{"formula": "TlGa(SO4)2", "sg": "P321", "xc": "the Bethe-Salpeter equation (on r2SCAN's bands)", "total oscillator strength of the first bright exciton [per nm³]": 0.52, "height of the lowest singlet exciton above the lowest triplet [meV]": 556.6, "best-polarised oscillator strength of the first bright exciton [per nm³]": 0.8, "binding energy of the lowest singlet exciton by the Bethe-Salpeter equation [eV]": 1.272, "height of the first bright exciton above the lowest singlet [meV]": 453, "separation of the lowest singlet from the first that isn't dark [meV]": 0.000}
{"formula": "Sr3SnBr4F4", "sg": "P4mm", "xc": "the Bethe-Salpeter equation (on r2SCAN's bands)", "total oscillator strength of the first bright exciton [per nm³]": 3.47, "height of the lowest singlet exciton above the lowest triplet [meV]": 541.8, "best-polarised oscillator strength of the first bright exciton [per nm³]": 5.2, "binding energy of the lowest singlet exciton by the Bethe-Salpeter equation [eV]": 0.608, "height of the first bright exciton above the lowest singlet [meV]": 0.000, "separation of the lowest singlet from the first that isn't dark [meV]": 0.000}
{"formula": "UOBr4", "sg": "I4/m", "xc": "the Bethe-Salpeter equation (on r2SCAN's bands)", "total oscillator strength of the first bright exciton [per nm³]": 0.11, "height of the lowest singlet exciton above the lowest triplet [meV]": 3.7, "best-polarised oscillator strength of the first bright exciton [per nm³]": 0.2, "binding energy of the lowest singlet exciton by the Bethe-Salpeter equation [eV]": 1.486, "height of the first bright exciton above the lowest singlet [meV]": 565}
{"formula": "NaH3S2", "sg": "C2/m", "xc": "the Bethe-Salpeter equation (on r2SCAN's bands)", "total oscillator strength of the first bright exciton [per nm³]": 0.21, "height of the lowest singlet exciton above the lowest triplet [meV]": 504.1, "binding energy of the lowest singlet exciton by the Bethe-Salpeter equation [eV]": 1.299, "height of the first bright exciton above the lowest singlet [meV]": 24}